1. AlNi2Y in Pmmn: r2SCAN meta-GGA reflectivity (450 nm) 52 %, reflectivity (550 nm) 58 %, reflectivity (633 nm) 63 %, reflectivity (650 nm) 63 %
2. orthorhombic CaZrO3 in Pnma, electrons: r2SCAN + spin-orbit coupling maximum PF/τ at 300 K with a Seebeck coefficient of at least 100 μV/K in magnitude 12 ×10¹⁰ W/(m K² s)
3. InKI2 in P4/mmm: r2SCAN+rVV10 shifted to the HSE06 gap refractive index in the long-wavelength limit 2.25, ion-clamped dielectric constant 5.07, index of refraction at 589 nm 2.57, optical birefringence (λ → ∞) 0.002, birefringence Δn at 589 nm 0.005, threshold energy for direct absorption of 1 per micrometer 2.00 eV
4. (1 0 -1) Hg2SiF5 surface in P2_1/m: r2SCAN+rVV10 (remark: perhaps lowered by a distortion) E_surf 0.23 J m-2
5. SnICl in Pnma, electrons: HSE06 + spin-orbit coupling thermopower at 600 K for a doping level of 1e+18 cm⁻³ -609 uV/K, thermopower at 600 K for a doping level of 1e+19 cm⁻³ -412 uV/K, thermopower at 600 K for a doping level of 1e+20 cm⁻³ -221 uV/K, thermopower at 600 K for a doping level of 1e+21 cm⁻³ -81 uV/K
6. PoTe2 in P-3m1: HSE06+D3 (remark: with spin-orbit coupling) decomposition energy ΔEd (compound minus competing phases) 69 meV/atom
7. Sr2Ba2P2O in I4/mmm, -1% equibiaxial strain in (001): evGW0@r2SCAN theoretical band gap Eg 1.39 eV
8. (2 1 0) RhYSb surface in Pnma: r2SCAN meta-GGA workfunction 4.01 eV
9. RbZn2BO3Cl2 in R32: r2SCAN meta-GGA phonon frequency ω of the mode with the highest Raman intensity 93 cm⁻¹, strongest Raman peak area as % of total spectral area 61, scattering efficiency per unit path length and solid angle of the strongest Raman peak 53 ×10⁻⁹ per cm per sr, sum of the scattering efficiencies of all Raman lines 87 ×10⁻⁹ per cm per sr, average high-frequency dielectric constant ε∞ 2.39
10. Zn2Ni3Mn in P4/mmm: r2SCAN meta-GGA CIELAB lightness L* 78, color coordinate a* 2, color parameter b* 8, chroma C* 8
11. Ga8Pd2Ir in C2/m: r2SCAN meta-GGA Vzz at the Pd nucleus -1.07 ×10²¹ V/m², magnitude of e²qQ/h at the Pd site 17.1 MHz, highest Pd NQR frequency 5.13 MHz
12. (1 0 0) GaAgI4 surface in I-4: r2SCAN meta-GGA E_surf 0.08 J m-2
13. half-Heusler BiRhZr: r2SCAN meta-GGA powder d_eff 174 pm/V, d_max for E(2ω) ∥ E(ω) 238 pm/V, optical index n 4.161, Miller δ 0.040 pm/V
14. (1 0 0) Al4BaO7 surface in Pmn2_1, outermost layer Al, subsurface 2 O and, on the other side, outermost layer BaO, subsurface Al: r2SCAN meta-GGA surface energy averaged over both terminations 1.38 J m-2, position of filled surface states above the valence band edge 0.95 eV, energy separation of unfilled surface states below the conduction-band bottom 0.32 eV, directionally averaged mean tensile surface stress f -0.6 N/m
15. RhMnS4 in P2_1/c: r2SCAN meta-GGA imaginary part of the dielectric constant due to interband transitions at 3 eV 17, imaginary part of the dielectric constant due to interband transitions at 5 eV 11
16. InPdHf in P6_3/mmc: HSE06 hybrid DFT theoretical band gap Eg 0.00 eV
17. Cs2RbAl3F12 in R-3m: r2SCAN meta-GGA per-atom electron population of the occupied F(2p) states 5.7, F 2p-band center vs. VBM (occupied states) -1.69 eV
18. CuLiP4O12 in Cc: r2SCAN meta-GGA average Bader volume per Li atom 3.5 Å^3, average Bader volume per Cu atom 8.4 Å^3, average Bader volume per P atom 2.9 Å^3, average Bader volume per O atom 16.1 Å^3
19. Ni2P/GaN(0001) interface: r2SCAN meta-GGA interface energy per unit area 1.14 J m-2
20. C8H14CdO12 in P-1: r2SCAN+rVV10 energy above the convex hull 124 meV/atom, cohesive energy per atom 4.57 eV per atom, crystal density 2.17 g/cm³
21. In9Cu11 in P2/m, zinc incorporated on the indium sublattice (ZnIn) (site 1 of 5), on 1 of 18 sublattice sites: vdW-DF2 (remark: doubtful: it includes the strain energy of another functional's geometry) substitution energy E_sub -0.43 eV
22. SrTi(PO4)2 in C2/c, at 600 K: r2SCAN meta-GGA 3rd-order/2nd-order force ratio in percent for thermal displacements with classical statistics 19, four-phonon percentage of the total scattering rate of heat-carrying phonons 19, coherences' conductivity κC as a percentage of total lattice thermal conductivity 38
23. CaKI2Br in P1, +1% equibiaxial strain in (001): DFT (PBEsol) lowest Γ-point phonon frequency excluding acoustic modes (imaginary reported as negative) 29.96 cm⁻¹, average high-frequency dielectric constant 3.135, zero-frequency electronic refractive index (directional average) 1.771
24. Ga2CuLiSe4 in I-42m, silicon incorporated on the gallium sublattice (SiGa), on 1 of 10 sublattice sites: PBEsol+D3(BJ) (remark: doubtful: it includes the strain energy of another functional's geometry) substitution energy E_sub 1.56 eV